Within r2SCAN meta-GGA, V₅Tl₃O₁₄ in P31m is found to have a unit cell volume of 338.6 Å³, a number of atoms in the cell of 22 and a volume per atom of 15.39 Å³.
Within r2SCAN+rVV10, NiVCl₄I₂ in C2/m is found to have a unit cell volume of 427.1 Å³ and a number of atoms in the cell of 16.
Within r2SCAN+rVV10, In₃ScS₆ in P2₁/m is found to have a unit cell volume of 1834 Å³, a number of formula units Z of 8 and a volume per atom of 22.92 Å³.
Within r2SCAN meta-GGA, Al₆N₂P₃Sb in Pm is found to have a unit cell volume (Z = 1) of 209.4 Å³.
Within SevenNet-l3i5 (machine-learned potential), ZnCd₅S₃Se₃ in P3m1 is found to have a unit cell volume of 324.5 Å³ and a number of formula units Z of 1.
ordered Cs₁.₅K₀.₅Po in P4̄m2 was studied in r2SCAN+rVV10, where its unit cell volume equals 350.5 Å³ and its number of atoms in the cell equals 6.
Within PET-OMAD-S (machine-learned potential), ZnCaGe₂ in R3̄m is found to have a unit cell volume (hexagonal axes, Z = 3) of 249.4 Å³.
RuNbGe in P6̄m2 was studied in HSE06 hybrid DFT, where its unit cell volume equals 45.39 Å³, its number of atoms in the cell equals 3 and its volume per atom equals 15.13 Å³.
WRh2Cu in Fmmm was studied in optB88-vdW, where its unit cell volume (Z = 4) equals 224.9 Å³ and its volume per atom equals 14.06 Å³.
Within r2SCAN meta-GGA, Tl₂SnGeP₄ in Fmm2 is found to have a unit cell volume of 803.8 Å³ and a number of atoms in the cell of 32.
Hg3Zn3TeS2Se3 in P31m was studied in DFT-LDA, where its unit cell volume (Z = 1) equals 298.1 Å³.
Co₂CuMo in P4/mmm was studied in GGA-PBEsol, where its unit cell volume (Z = 1) equals 46.12 Å³ and its volume per atom equals 11.53 Å³.
ZnZrSb2O8 in P2 was studied in r2SCAN meta-GGA, where its unit cell volume equals 140.2 Å³, its number of atoms in the cell equals 12 and its volume per atom equals 11.68 Å³.
TlCu₂S₂ in I4/mmm was studied in PET-OMat-S (machine-learned potential), where its unit cell volume equals 197.5 Å³, its number of formula units Z equals 2 and its volume per atom equals 19.75 Å³.
BiMgSrH in R3̄m was studied in GGA-PBEsol, where its unit cell volume (hexagonal axes, 24 atoms) equals 621.8 Å³.
tin selenide (SnSe) in F4̄3m was studied in r2SCAN+rVV10, where its unit cell volume equals 297.8 Å³ and its number of atoms in the cell equals 8.
BeZrB in P6₃/mmc was studied in r2SCAN+rVV10, where its unit cell volume equals 70.08 Å³ and its number of atoms in the cell equals 6.
Within r2SCAN meta-GGA, Pd₇Co₂Te₆ in C2 is found to have a unit cell volume (30 atoms) of 628.5 Å³ and a volume per atom of 20.95 Å³.
FeCuSr₂O₆ in P4/mmm was studied in r2SCAN meta-GGA, where its unit cell volume equals 111.4 Å³ and its number of atoms in the cell equals 10.
Bi₂PoTe₂ in R3̄m was studied in r2SCAN+D4, where its unit cell volume (hexagonal axes) equals 542.4 Å³ and its number of formula units Z equals 3.
boron nitride (BN) in P6̄m2 was studied in GFN1-xTB (tight binding), where its unit cell volume (Z = 2) equals 37.04 Å³ and its volume per atom equals 9.260 Å³.
Ga₄Cu₄Gd₂Ho in C2/m was studied in PBE+U, where its unit cell volume equals 409.2 Å³, its number of atoms in the cell equals 22 and its volume per atom equals 18.60 Å³.
Within r2SCAN meta-GGA, Y4As2O in I4/mmm is found to have a unit cell volume of 306.5 Å³ and a number of atoms in the cell of 14.
Within GGA-PBEsol, BaVNiP2 in I-4m2 is found to have a unit cell volume (10 atoms) of 186.4 Å³ and a volume per atom of 18.64 Å³.